When DyMo6Se8 in R-3 is calculated with DFT-r2SCAN, the unscreened free-carrier plasma energy ħω_p is 1.25 eV, the unscreened plasma energy (minimum over polarisation directions) is 0.83 eV, the lowest-energy plasmon is 21.16 eV, the solar-weighted absorptance of an optically thick sample is 60 %, the VLT (10 nm film) is 27 % and the hyperbolic window width is 0.00 eV.